[r²SCAN] hexagonal SnNb3Se6 (#182): plasma energy = 2.04 eV, Fermi velocity vF (rms) = 3.31 ×10⁵ m/s, λ × ρ0 = 39.3 ×10⁻¹⁶ Ω m², minimum plasma frequency = 0.67 eV, maximum plasma frequency = 2.46 eV, ρλ product along the best axis = 27.3 ×10⁻¹⁶ Ω m²
[r²SCAN+rVV10] K2GeSe2 (P21/m): ΔHf = -1.02 eV/atom
[GGA-PBEsol] orthorhombic Hf3Pd3Cu2AuIn3 (#44): atomic volume = 17.0 Å3/atom
[r²SCAN] orthorhombic Pd2B (#58), dilute Y impurity: solution energy of Y on the Pd site = -0.51 eV, heat of solution of yttrium on the palladium sublattice at the solubility limit = 2.28 eV, relaxation volume of Y on the Pd site = 11.5 Å3, binding energy between a vacancy and substitutional yttrium on the palladium site = 1.13 eV
[r²SCAN+rVV10] amorphous 50SnO2·33.7GeO2·16.3In2O3 (remark: a learned potential made the glass): ⟨Z*⟩ of Ge = 3.62 e, ⟨Z*⟩ of In = 3.38 e, ⟨Z*⟩ of O = -2.02 e, ⟨Z*⟩ of Sn = 4.08 e
[r²SCAN+rVV10] cubic MgCr2Te4 (#227): Nv at 300 K = 4.8e+19 cm⁻³, E(VB) − E(VB−1) in the spin channel of the valence-band maximum = 0.00 eV, energy offset to the valence-band maximum of the other spin channel = 0.16 eV
[r²SCAN] monoclinic La2Pd2Ge (#15): C11 = 122 GPa, C12 = 74.7 GPa, C13 = 61.7 GPa, C22 = 120 GPa, C23 = 78.6 GPa, C33 = 118 GPa
[r²SCAN] cubic Ba2NF (#227): conduction-band effective mass = 0.62 m₀
[r²SCAN] V5WFe4 (P4/mmm) (remark: doubtful): atomic volume = 13.1 Å3/atom
[HSE06+SOC] monoclinic Ba6Te2Se3S (#12), p-type carriers: maximum S²σ/τ at 300 K = 5.2 ×10¹⁰ W/(m K² s), maximum S²σ/τ at 600 K = 15 ×10¹⁰ W/(m K² s), maximum S²σ/τ at 900 K = 24 ×10¹⁰ W/(m K² s)
[SevenNet-0 (machine-learned potential)] rhombohedral Ni3CuAl3 (#160): lowest q = 0 optical phonon frequency ν_opt (minus sign if imaginary) = 61.53 1/cm
[r²SCAN+SOC] orthorhombic ZnSeO3 (#62), n-type conduction: thermopower S with 1e+18 carriers/cm³ at 900 K = -745 μV/K, thermopower S with 1e+19 carriers/cm³ at 900 K = -547 μV/K, thermopower S with 1e+20 carriers/cm³ at 900 K = -350 μV/K, thermopower S with 1e+21 carriers/cm³ at 900 K = -166 μV/K
[Stillinger-Weber (force field)] trigonal Cd2Hg4S3Se3 (#156) (remark: without LO-TO splitting): highest phonon wavenumber at q = 0 (without LO–TO splitting) = 344 1/cm
[r²SCAN+SOC] CdZn4Te5 (P3m1): intrinsic Seebeck coefficient along the a axis at 600 K = -474 μV/K, intrinsic Seebeck coefficient along the a axis at 900 K = -382 μV/K, Sc (undoped, 600 K) = -1076 μV/K, Sc (undoped, 900 K) = -723 μV/K
[r²SCAN+rVV10, corrected for spin-orbit coupling] KGaSnSe4 (I222): calculated band-gap energy = 1.98 eV [measured: KGaSnSe4 (γ, cubic, Pa-3): band gap 2.1 eV]
[PBE0] monoclinic Ba3Te2O7 (#15): atomic volume = 18.1 Å3/atom
[r²SCAN] Re2AlB2 (Cmmm): magnetic moment per atom = 0.00 μ_B/atom
[r²SCAN+rVV10 shifted to the HSE06 gap] cubic Cs2CuCmCl6 (#225): refractive index extrapolated to infinite wavelength = 1.76, optical dielectric constant = 3.11, index of refraction n for 589 nm light = 1.79, reciprocal dispersive power = 41, direct absorption onset at α = 1 μm⁻¹ = 4.51 eV, calculated absorption onset relative to the band gap = 0.27 eV
[r²SCAN+rVV10 with HSE06 band edges] CaAs (P-62m), C on As's site, site 2e at 0 0 0.29 (remark: further charges may be stable): number of unpaired electrons in the +1 charge state = 2, number of unpaired electrons in the 0 charge state = 1
[AK13] HfSSe (P3m1), -4.5% biaxial strain in the (0001) plane: calculated band-gap energy = 0.67 eV
[r²SCAN+SOC] LaAlTe2 (Pm), electrons (remark: The undoped crystal's own electrons and holes change the coefficient by 10 μV/K or more up to 10¹⁸ per cm³ at 600 K and up to 10¹⁹ at 900 K, and the second set's often at heavier doping and lower temperature too. Those values, of which some even have their sign reversed, hang on the gap, and on giving electrons and holes the same relaxation time. r2SCAN usually makes a gap too narrow. HSE06 gives these bands a gap of 0.56 eV): thermopower S with 1e+18 carriers/cm³ at 300 K = -459 μV/K, thermopower S with 1e+19 carriers/cm³ at 300 K = -266 μV/K, thermopower S with 1e+20 carriers/cm³ at 300 K = -108 μV/K, thermopower S with 1e+21 carriers/cm³ at 300 K = -50 μV/K
[r²SCAN] tetragonal Sr2Pt4InGa3 (#115): imaginary dielectric function ε2 (interband only) at 0.5 eV = 79, imaginary dielectric function ε2 (interband only) at 0.75 eV = 63, imaginary dielectric function ε2 (interband only) at 1 eV = 36, imaginary dielectric function ε2 (interband only) at 1.25 eV = 25, imaginary dielectric function ε2 (interband only) at 1.5 eV = 19, imaginary dielectric function ε2 (interband only) at 2 eV = 13
[r²SCAN+rVV10 with HSE06 band edges] tetragonal MgIn2SnAs4 (#121), O substituting for As: (+1/−1) defect level above the top of the valence band = 0.68 eV, (+1/−1) defect level below the bottom of the conduction band = 0.24 eV
[r²SCAN+rVV10] C5H8N2O5 (P-1): bulk elastic modulus = 23 GPa